Calculated properties

Within DFT (PBEsol), Al3BN2As2 in P3m1 is found to have a lowest optical phonon at the zone centre (negative if imaginary) of 56.60 cm⁻¹.

Within HISS, SrAgO2 in P4/mmm is found to have a lowest optical phonon at the zone centre (negative if imaginary) of 109.0 cm⁻¹.

BaCa2O3 in Immm (on the lattice of BaSr2O3) was studied in hybrid DFT (HSE06), where its lowest optical phonon at the zone centre (negative if imaginary) equals -147.1 cm⁻¹.

TiMoInC in P6_3mc was studied in DFT (PBEsol), where its lowest optical phonon at the zone centre (negative if imaginary) equals 68.21 cm⁻¹, its resistivity from phonons at 300 K (in the basal plane) equals 22.30 μΩ cm, its resistivity from phonons at 300 K (along c) equals 37.92 μΩ cm, its electron-phonon coupling constant λ equals 0.296 and its electrons' mean free path at 300 K equals 6.807 nm.